DFT results

| Formula | Space group | Functional | Result |
|---|---|---|---|
| Ga4N3As | Cm | GFN1-xTB (tight binding) | unit cell volume 246.8 Å³; number of atoms in the cell 16 |
| chromium nickel boride Cr₂NiB₂ | Immm | r²SCAN | volume of the unit cell 86.72 Å³; number of atoms in the cell 10; volume per atom 8.672 Å³ |
| SbVAs2F2 | P-6m2 | rev-vdW-DF2 | unit cell volume (Z = 1) 103.1 Å³ |
| aluminum bismuth arsenide Al₂BiAs | P-4m2 | r2SCAN+rVV10 | volume of the unit cell (Z = 1) 107.8 Å³ |
| Au-In compound AuIn₂ | Fm-3m | GGA-PBEsol | volume of the conventional unit cell 279.0 Å³; number of formula units Z 4 |
| magnesium cadmium zinc telluride Mg₂CdZn₂Te₅ | C2 | HSE | unit cell volume 641.6 Å³; number of formula units Z 2 |
| NbOBrI₂ | C2/m | rev-vdW-DF2 | cell volume 582.9 Å³; number of formula units Z 4 |
| Ca-Y-Pt compound Ca₃YPt₄ | I4/mmm | r²SCAN | cell volume 334.4 Å³; number of formula units Z 2 |